At the r2SCAN meta-GGA level, MgCoGa5 [P4/mmm] shows a magnetic moment of 0.00 μB/formula unit.